Computed values

ThTc₂Si₂ in I4/mmm, species: Si by r²SCAN -> −ΔE_rxn with Si(s) 1.04 eV per Si atom, first-step mass gain due to Si uptake 2.3 %
Sr₃MgNb₂O₉ (strontium magnesium niobate) in P3̄c1 by r²SCAN -> −ΔE_rxn with Si(s) 1.24 eV per Si atom, first-step mass gain due to Si uptake 16.8 %